{"compound": "Ta₃MoSi₂C₂", "space_group": "P3m1", "method": "r2SCAN+SOC", "volume of the unit cell [Å³]": 107.7, "number of atoms in the cell": 8}
{"compound": "BaCa2P2", "space_group": "P-3m1", "method": "r2SCAN", "volume of the unit cell (5 atoms) [Å³]": 154.5}
{"compound": "potassium molybdate", "space_group": "C2/m", "method": "r2SCAN+rVV10", "volume of the unit cell (Z = 4) [Å³]": 492.5, "volume per atom [Å³]": 17.59}
{"compound": "In3GaN4", "space_group": "P-43m", "method": "PBE", "volume of the unit cell [Å³]": 118.8, "number of atoms in the cell": 8}
{"compound": "WSeTe", "space_group": "P6̄m2", "method": "PBE+D3(BJ)", "volume of the unit cell (Z = 2) [Å³]": 131.8, "volume per atom [Å³]": 21.96}
{"compound": "antifluorite Li2S", "space_group": "Fm-3m", "method": "PBE", "volume of the unit cell (12 atoms) [Å³]": 185.8}
{"compound": "rock-salt ScN", "space_group": "Fm-3m", "method": "PBEsol", "volume of the unit cell (8 atoms) [Å³]": 89.45}
{"compound": "ZnTa2O5", "space_group": "P1", "method": "r2SCAN", "volume of the unit cell (80 atoms) [Å³]": 1107, "volume per atom [Å³]": 13.84}
{"compound": "Hf₂Mo", "space_group": "Cmcm", "method": "PBEsol", "volume of the unit cell [Å³]": 229.6, "number of formula units Z": 4}
{"compound": "CsBaCO₃F", "space_group": "P6̄m2", "method": "HSE06", "volume of the unit cell [Å³]": 140.0, "number of atoms in the cell": 7}
{"compound": "Nb₈Zn₂C₄AsP", "space_group": "Imm2", "method": "MACE-MPA-0 (machine-learned potential)", "volume of the unit cell [Å³]": 465.4, "number of formula units Z": 2}
{"compound": "Ag₃ZnIn₈", "space_group": "Pm3̄m", "method": "r2SCAN+D4", "volume of the unit cell [Å³]": 280.5, "number of atoms in the cell": 12, "volume per atom [Å³]": 23.37}
{"compound": "zinc disulfide", "space_group": "P4̄2₁m", "method": "r2SCAN", "volume of the unit cell (Z = 2) [Å³]": 128.3}
{"compound": "LaBiAl₂O₆", "space_group": "Fm3̄m", "method": "r2SCAN", "volume of the unit cell [Å³]": 429.0, "number of formula units Z": 4, "volume per atom [Å³]": 10.72}
{"compound": "TiTaO₄", "space_group": "P4̄m2", "method": "CHGNet 0.3.0 (machine-learned potential)", "volume of the unit cell (Z = 1) [Å³]": 64.43, "volume per atom [Å³]": 10.74}
{"compound": "LiBSe2", "space_group": "I-42d", "method": "r2SCAN", "volume of the unit cell (16 atoms) [Å³]": 284.5}
{"compound": "Ce₂Ni₂Sn", "space_group": "Immm", "method": "PET-OMat-S (machine-learned potential)", "volume of the unit cell (10 atoms) [Å³]": 205.6, "volume per atom [Å³]": 20.56}
{"compound": "PdScTe₃", "space_group": "P3̄1c", "method": "r2SCAN+rVV10", "volume of the unit cell (20 atoms) [Å³]": 548.2}
{"compound": "NbSi₂C₃", "space_group": "P3m1", "method": "r2SCAN", "volume of the unit cell [Å³]": 69.91, "number of atoms in the cell": 6, "volume per atom [Å³]": 11.65}
{"compound": "Ag₃AsS₃Te", "space_group": "R3m", "method": "PBEsol", "volume of the unit cell (hexagonal axes, 24 atoms) [Å³]": 770.3, "volume per atom [Å³]": 32.10}
{"compound": "CsCl-type YIr", "method": "r2SCAN", "volume of the unit cell (2 atoms) [Å³]": 39.90}
{"compound": "LiGdOS", "space_group": "P4/nmm", "method": "MACE-MPA-0 (machine-learned potential)", "volume of the unit cell [Å³]": 131.1, "number of atoms in the cell": 8}
{"compound": "Li₂PbSb₂O₇", "space_group": "I4/mmm", "method": "PBE", "volume of the unit cell (24 atoms) [Å³]": 310.6}
{"compound": "ZnPtIrO₆", "space_group": "P3̄1c", "method": "r2SCAN", "volume of the unit cell [Å³]": 198.5, "number of atoms in the cell": 18}